When IrSn2 (Fm-3m) is calculated with HSEsol, the ΔE<sub>f</sub> is -0.40 eV/atom.
We ran r2SCANh on chalcopyrite beryllium silicon nitride and found that its net spin moment is 0.00 μB/atom.
When gallium monoxide (Imm2) (+1% [010] uniaxial strain, lateral dimensions fixed) is calculated with LAK, the calculated band gap is 2.02 eV.
We ran r2SCAN+U on Au1 Ni1 O2 (P6<sub>3</sub>/mmc) and found that its ρ × λ (worst axis) is 13.9 ×10⁻¹⁶ Ω m² and its transport spin polarisation is 65 %.
We ran r2SCAN on Y4Pd2Ga5 (P2/m) and found that its volume per atom is 21.2 Å³ per atom.
When Ag1 Sc1 Zn2 (F-43m) is calculated with MS-B86bl, the volume per atom is 16.8 Å³ per atom.
We ran PBEsol on Ca1 Co1 Cu1 La1 (Amm2) (constrained to the CaLaIrCu lattice) and found that its min. optical phonon freq. at Γ (imag. as negative) is 62.15 1/cm.
We ran r2SCAN on MgNiSb (Pnma) and found that its ρ × λ (worst axis) is 17.6 ×10⁻¹⁶ Ω m².